Computed values

- rutile SnO<sub>2</sub>: DFT (LDA) unit-cell volume 71.97 Å³, number of atoms in the cell 6
- Hf2 O11 Sr2 Ta2 (#15): DFT-HSE06 cell volume 858.2 Å³, number of atoms in the cell 68
- Cu1 Ga1 Ge1 P3 (#14): r²SCAN+rVV10 unit-cell volume (24 atoms) 454.8 Å³, volume per atom 18.95 Å³
- Cd2SnO4 (C2/m): DFT (LDA) unit-cell volume 181.6 Å³, number of formula units Z 2
- C22H19NOSe (P1): r²SCAN+rVV10 volume of the unit cell (Z = 1) 436.5 Å³
- Au2 K2 O1 Rb2 (#71): DFT-r2SCAN unit cell volume (Z = 2) 452.3 Å³
- Ca1 Pd1 Pt2 Sr3 (#160): SOGGA11 conventional cell volume (hexagonal axes) 616.2 Å³, number of atoms in the cell 21
- L12 CrNi<sub>3</sub>: DFT-PBEsol conventional cell volume (Z = 1) 42.74 Å³